Calculated properties

formula; space group; method; mean hole mass [mₑ]
SnGe₂O₆; No. 15; r2SCAN+rVV10, averaged at 300 K; 3.14